First-principles data

We ran r²SCAN on rhombohedral Sr2Pd6Si [R-3m] and found that its incompressibility is 107 GPa.
When the InGaO3(0001)/ZnSnF6(01-12) heterojunction is calculated with r2SCAN+rVV10 with HSE06 band edges, the valence band offset Ev(film) − Ev(substrate) is 2.17 eV and the conduction band offset Ec(film) − Ec(substrate) is -0.857 eV.
We ran r2SCAN+rVV10 on monoclinic TlBiIn2Br6 [P21/c] and found that its EFG Vzz (In) is 1.94 ×10²¹ V/m², its (Vxx − Vyy)/Vzz at the In site is 0.99, its magnitude of e²qQ/h at the In site is 36.3 MHz and its highest nuclear quadrupole resonance frequency of indium is 5.53 MHz.
When the 99Ru Mössbauer resonance in orthorhombic RuRh2Al8 [Immm] is calculated with r²SCAN, the ruthenium isomer shift referenced to metallic ruthenium is -0.47 mm/s, the eQV_zz(Ru) is -0.40 mm/s, the EFG Vzz (Ru) is -5.20 ×10²¹ V/m² and the (Vxx − Vyy)/Vzz at the Ru site is 0.35.
When trigonal InNpSnCl6 [P-31c] is calculated with r2SCAN+rVV10, the first-neighbor distance r(Np–Cl) is 2.75 Å, the first-neighbor distance r(Sn–Cl) is 2.83 Å and the first-neighbor distance r(In–Cl) is 3.14 Å.
We ran r2SCAN+U on cubic Rb2AgFeF6 [Fm-3m] and found that its net magnetic moment μ is 0.0 μB/atom.
We ran r²SCAN on tetragonal MnFe4IrSi2 [P-4m2] and found that its enthalpy of formation is -0.3 eV per atom.
When Fr2PuO5 [P4/mmm] is calculated with r2SCAN+rVV10, the density of states effective mass for electrons is 26 m0, the effective density of states at the conduction band edge at 300 K is 3.4e+21 per cm³, the ΔE to next CB is 0.79 eV, the hole effective mass mh* is 2.7 m0, the valence-band density-of-states effective mass is 6.1 m0 and the hole effective density of states (Nv) at 300 K is 3.8e+20 per cm³.
When La2OSeCl2 [Pmc21] is calculated with r²SCAN, the me*[100] is 0.70 m0 and the conduction-band effective mass along c is 1.5 m0.
When rhombohedral Ta2Co3NiSi6 [R3m] (under 6 GPa) is calculated with r²SCAN, the electronic density of states near the Fermi level (within about 0.4 eV) is 0.323 states/eV per atom.
When a film of Au(110) on trigonal SiO2(01-11) is calculated with r2SCAN+rVV10 with HSE06 band edges (remark: this method failed a lab check: a barrier's change between two metals on one substrate), the electron Schottky barrier is 4.31 eV and the hole Schottky barrier is 3.56 eV. When Au on SiO2 (amorphous) is measured, the Schottky barrier for electrons is 4.26 eV (film, SiO2 electron affinity taken as 0.9 eV, C-V).
We ran SevenNet-l3i5 (machine-learned potential) on cubic Ni8N [Fm-3m] and found that its incompressibility is 259 GPa.
We ran r²SCAN on cubic Fr2RbGaF6 [Fm-3m] and found that its density of states effective mass for electrons is 0.40 m0, its effective density of states at the conduction band edge at 300 K is 6.3e+18 per cm³, its ΔE to next CB is 1.97 eV, its hole effective mass mh* is 45 m0 and its energy spacing of the two uppermost valence bands is 0.00 eV.
We ran r2SCAN+rVV10 on HgGaSeCl [P3m1] and found that its energy above hull (E_hull) is 71 meV per atom, its cohesive energy is 2.65 eV per atom, its ρ_calc is 5.76 g/cm3 and its heat of formation with spin-orbit effects included is -0.685 eV per atom.
When indium incorporated on the cadmium sublattice in wurtz-stannite AgCd2GaS4 is calculated with r2SCAN with HSE06 band edges (remark: further charges may be stable), the (+1/0) charge transition level above the VBM is 2.19 eV and the (+1/0) charge transition level below the CBM is 0.03 eV.
We ran r2SCAN+rVV10 on trigonal HgSiAsH [P3m1] and found that its density of states effective mass for electrons is 0.73 m0, its effective density of states at the conduction band edge at 300 K is 1.5e+19 per cm³, its ΔE to next CB is 0.69 eV, its hole effective mass mh* is 0.72 m0, its valence-band density-of-states effective mass is 1.3 m0 and its hole effective density of states (Nv) at 300 K is 3.6e+19 per cm³.
When tetragonal MgMnSe2 [P-4m2] (under 1.5 GPa) is calculated with TPSSh, the net magnetic moment μ is 1.2 μB/atom.
We ran DD-RSH-CAM on a vacancy on the carbon sublattice in tetragonal Al2CS [I-42d] (remark: further charges may be stable) and found that its (+2/+1) charge transition level above the VBM is 1.84 eV, its (+2/+1) charge transition level below the CBM is 1.07 eV, its (+1/0) charge transition level above the VBM is 2.06 eV and its (+1/0) charge transition level below the CBM is 0.85 eV.
We ran r²SCAN on tetragonal RbLiS [P4/nmm] and found that its Pugh's ratio B/G is 1.66, its compressional wave velocity is 4.09 km s⁻¹, its transverse speed of sound is 2.36 km s⁻¹, its average speed of sound is 2.62 km s⁻¹, its Debye temperature is 272 K and its κL,min is 0.60 W/(m K).
When HfMnC [P-62m] is calculated with LDA (remark: doubtful: it includes the strain energy of another functional's geometry), the enthalpy of formation is -0.5 eV per atom.
When holes in La2ScTaO7 [Imma] is calculated with r2SCAN with spin–orbit coupling, the Seebeck coefficient at 600 K and a carrier concentration of 1e+18 cm⁻³ is 724 uV/K, the Seebeck coefficient at 600 K and a carrier concentration of 1e+19 cm⁻³ is 525 uV/K, the Seebeck coefficient at 600 K and a carrier concentration of 1e+20 cm⁻³ is 329 uV/K and the Seebeck coefficient at 600 K and a carrier concentration of 1e+21 cm⁻³ is 144 uV/K.
When orthorhombic KLiCoO3 [Cmcm] is calculated with r2SCAN+U shifted to the HSE06 gap, the long-wavelength index of refraction is 2.19, the optical permittivity ε_opt is 4.78, the optical constant n at 589 nm is 2.53, the optical birefringence (λ → ∞) is 0.230, the birefringence at 589 nm is 0.434 and the threshold energy for direct absorption of 1 per micrometer is 2.19 eV.
When cubic Mg3Ni2Ga [Fd-3m] is calculated with r²SCAN, the frequency of the highest phonon mode is 315 1/cm, the ⟨ωph⟩ is 198 1/cm, the equivalent Debye temperature for the first phonon frequency moment is 379 K, the largest gap in the phonon spectrum is 0 1/cm, the zero-point energy (ZPE) is 36.8 meV per atom and the constant-volume specific heat capacity at 298 K is 0.531 kJ/(kg K).
When NaHoS2(10-14)/Co3O4(100) is calculated with r2SCAN+rVV10, the separation work is 1.81 J/m2, the shortest film–substrate distance is 2.11 Å and the interface dipole Δ is -1.20 eV.
When monoclinic Sb2OSe2 [C2/m] is calculated with r2SCAN+rVV10, the energy above hull (E_hull) is 6 meV per atom, the cohesive energy is 3.44 eV per atom, the ρ_calc is 5.80 g/cm3 and the heat of formation with spin-orbit effects included is -0.658 eV per atom.
When orthorhombic NaCdPO4 [Pnma] is calculated with r2SCAN shifted to the HSE06 gap, the long-wavelength index of refraction is 1.65, the optical permittivity ε_opt is 2.71, the optical constant n at 589 nm is 1.66, the optical birefringence (λ → ∞) is 0.012, the birefringence at 589 nm is 0.013 and the Abbe's number is 60.
When SrYNi2P2 [P-3m1] is calculated with r²SCAN, the ωp is 3.74 eV, the root-mean-square Fermi velocity is 5.80 ×10⁵ m/s, the product of resistivity and mean free path is 21.1 ×10⁻¹⁶ Ω m², the lowest Drude plasma frequency is 0.79 eV, the ωp,max is 4.55 eV and the best-axis ρλ is 14.4 ×10⁻¹⁶ Ω m².
We ran r2SCAN+rVV10 with HSE06 band edges on N on Te's site in Sb2Te2S [R-3m] (in the growth that favours it most) and found that its formation energy with the Fermi level at midgap is 2.53 eV.
When tetragonal Sr2PtZn3Ga4 [P-4m2] is calculated with r²SCAN, the maximum ρλ over the transport axes is 28.5 ×10⁻¹⁶ Ω m².
When a film of Mo3B2(100) on Mg2SiO4(100) is calculated with r2SCAN+rVV10 with HSE06 band edges (remark: this method failed a lab check: a barrier's change between two metals on one substrate), the electron Schottky barrier is 2.03 eV and the hole Schottky barrier is 4.75 eV.
When Ba2NiWO6 [Fm-3m] is calculated with r2SCAN+U, the net magnetic moment μ is 0.0 μB/atom.
When Pd3RhTe2 [Ibam] is calculated with r²SCAN, the spectral reflectance R(λ) at 450 nm is 45 %, the spectral reflectance R(λ) at 550 nm is 50 %, the spectral reflectance R(λ) at 633 nm is 58 % and the spectral reflectance R(λ) at 650 nm is 59 %.